DFT results

Crystal	Space group	Functional	Distance to the convex hull [meV/atom]	E_coh [eV/atom]	Electronic density of states at the Fermi level N(E_F) [per eV per atom]	Bare electronic specific heat coefficient γ [mJ/(mol K²)]	Density ρ [g/cm^3]	DFT+SOC formation energy [eV/atom]
Sr₂MgAu₇	#115	r2SCAN meta-GGA	66	3.50	0.45	10.7	11.63	-0.576